Calculated properties

compound & space group & system & theory & remark & result \\
\hline
LaSeF & P6$_{3}$/mmc, no. 194 & H$_\text{i}$ center & r²SCAN with HSE06 band edges & - & E(-1/+1) - E$_{VBM}$ 1.98 eV; E$_{CBM}$ - E(-1/+1) 0.65 eV \\
Ca$_{2}$RuPtSn$_{4}$ & Amm2, no. 38 & - & r2SCAN meta-GGA & metallic, and in good metals electrons carry most of the heat & K/μ 1.98; speed of longitudinal sound waves 4.08 km/s; shear sound velocity 2.24 km/s; Debye-averaged speed of sound 2.50 km/s; characteristic Debye temperature Θ 263 K; minimum lattice thermal conductivity 0.60 W/m·K \\
NiCu4Zn4 & I4/mmm & - & r2SCAN meta-GGA & - & formation energy from the elements -0.10 eV atom⁻¹ \\
Ta$_{3}$Pd$_{2}$ & I4/mmm, no. 139 & - & r2SCAN meta-GGA & - & G 65.4 GPa; tensile modulus 178 GPa; Poisson's ratio ν 0.36; volumetric mass density 15 g/cm³; bulk modulus −V(∂P/∂V) 211 GPa; universal anisotropy index (5G_V/G$_{R}$ + K$_{V}$/K$_{R}$ − 6) 3.0 \\
Nb$_{3}$AlC$_{2}$ & P6$_{3}$/mmc, no. 194 & j: 0.0, double counting: fixed, bands: r2scan, kelvin: 600 & r²SCAN+DMFT at 600 K with J = 0 eV and a fixed double counting, paramagnetic & - & DMFT gap in the paramagnetic phase 0.0 eV; DMFT quasiparticle mass enhancement m*/m$_{b}$ 1.06; DMFT-calculated electronic heat capacity coefficient per f.u. 3.8 mJ/(mol K²); largest long-time local moment (z component, paramagnetic DMFT) 0.05 μ_B; maximum DMFT instantaneous local moment √⟨m_z²⟩ 1.60 μ_B \\
Fm-3m MgO(100) on I4/mcm SrS2(112) & - & - & r²SCAN+rVV10 with HSE06 band edges & - & valence band step from SrS$_{2}$ to MgO -2.41 eV; conduction band step from SrS$_{2}$ to MgO 1.91 eV \\
SrY$_{2}$Mg$_{3}$ & P4/mmm, no. 123 & - & r2SCAN meta-GGA & - & resistivity × MFP, worst axis 30.2 ×10⁻¹⁶ Ω m² \\
BiSb$_{3}$Te$_{6}$ & R$\bar{3}$m, no. 166 & temperature: 600, bands: hse06, doping: 19 & Boltzmann transport with scattering in proportion to the density of states (r²SCAN's bands fitted to HSE06's, with spin-orbit coupling) & - & thermoelectric power for 10¹⁹ electrons/cm³ at 600 K in the DOS scattering model -119 uV/K; p-type Seebeck coefficient S (10¹⁹ cm⁻³, 600 K, DOS-proportional scattering) 101 uV/K \\
EuCr(PO4)2 & C2/c & - & r²SCAN+U & - & resistivity × MFP, worst axis 487 ×10⁻¹⁶ Ω m²; transport spin polarization P$_{t}$ 100 % \\
Ge3(PO4)F3 & P1 & - & r2SCAN meta-GGA & signs depend on the cell's orientation & nonlinear optical coefficient d$_{16}$ -0.27 pm/V; nonlinear optical coefficient d$_{12}$ 0.13 pm/V; nonlinear optical coefficient d$_{22}$ -0.04 pm/V; nonlinear optical coefficient d$_{14}$ 0.04 pm/V \\
CaInMo$_{2}$O$_{8}$ & I$\bar{4}$, no. 82 & - & r²SCAN+U and HSE06 & - & high-frequency relative permittivity 4.86; ionic part of the relative permittivity 12.5; optical refractive index 2.20; birefringence 0.137; normal-incidence reflectance below the band gap 0.141; electronic dipole polarizability 19.6 Å³ per formula unit \\
Y2CoIrSi4 & Amm2 & - & r2SCAN meta-GGA & - & bulk modulus B 136 GPa \\
Na$_{2}$PdP$_{2}$O$_{7}$ & C2/c, no. 15 & Cl$_\text{O}$ center, site 8f at 0.19 0.48 0.39 & r²SCAN with HSE06 band edges & further charges may be stable & zero-phonon energy for hole capture at a centre of charge 0 2.16 eV; relaxation energy for hole capture in charge state 0 1.00 eV; mean phonon energy E$_{ph}$ for capture of a hole by the 0 charge state 72 meV; lower limit of the Huang-Rhys parameter for hole capture at q = 0 13.9; classical barrier ΔE$_{b}$ for non-radiative hole capture in the 0 charge state 0.34 eV; emission maximum assuming radiative hole capture by a center of charge 0 1.16 eV \\
Nb$_{2}$Pd$_{8}$In & C2/m, no. 12 & - & r2SCAN meta-GGA & - & volume-normalised absorption cross-section of a small spherical particle in water over 400–700 nm 11 μm²/μm³; volume-normalised absorption cross-section of a small spherical particle in water over 700–1350 nm 4.3 μm²/μm³ \\
Mg0.9Zn0.1SiAs2 & I-42d & random alloy & HSE06 hybrid DFT & - & energy of the lowest conduction band near the k-point (0.07, 0, 1) above the valence-band top 2.17 eV \\
Ta$_{2}$Te$_{3}$ & C2/m, no. 12 & - & r²SCAN+D4 & - & energy barrier for interlayer sliding 1.83 meV/Å²; interlayer slip barrier (harder-to-shear interface if there are two) 1.83 meV/Å² \\
La2RuPt3Ge4 & P-4m2 & - & r2SCAN meta-GGA & - & Fermi-level DOS including spin-orbit effects 0.36 per eV per atom \\
monoclinic HfO$_{2}$ & P2$_{1}$/c, no. 14 & Sr$_\text{Hf}$–N$_\text{O}$ complex & r2SCAN meta-GGA & N_O–Sr_Hf(0) has rearranged away from the named sites; the host may rearrange around N_O–Sr_Hf(0) & E(0/+2) - E$_{VBM}$ 1.08 eV; E(-1/0) - E$_{VBM}$ 1.49 eV \\
Mo$_{2}$Ir & I4/mmm, no. 139 & - & vdW-DF2 & - & basal-plane resistivity scaling figure of merit (ρ$_{0λ}$) 8.824 10⁻¹⁶ Ω m²; out-of-plane (c-axis) ρλ product 11.10 10⁻¹⁶ Ω m² \\
Ta$_{2}$W$_{5}$ & C2/m, no. 12 & - & r2SCAN meta-GGA & - & G 121 GPa; tensile modulus 317 GPa \\
La$_{6}$SnSe$_{3}$S$_{2}$ & C2/m, no. 12 & - & r²SCAN+rVV10 & - & V$_{zz}$(Sn) -1.18 ×10²¹ V/m²; electric field gradient asymmetry η at the tin nucleus 0.42; V$_{zz}$(S) -0.70 ×10²¹ V/m²; electric field gradient asymmetry η at the sulfur nucleus 0.29; S quadrupolar coupling magnitude 1.18 MHz; highest-frequency S NQR line 0.597 MHz \\
zinc-blende ZnTe(110)/monoclinic ScTaO$_{4}$(110) heterostructure & - & - & r²SCAN+rVV10 with HSE06 band edges & - & valence band step from ScTaO$_{4}$ to ZnTe 3.38 eV; conduction band step from ScTaO$_{4}$ to ZnTe -0.377 eV \\
V$_{2}$CoIr$_{2}$CuAl$_{2}$ & P$\bar{4}$m2, no. 115 & - & r²SCAN + SOC & - & μ$_{orb}$ of V (spins ∥ c) -0.008 μ_B; orbital moment per V atom (M ∥ a) -0.007 μ_B \\
TiRhCuAl & F-43m & - & HSE06 hybrid DFT & - & V/N 13.8 Å3/atom \\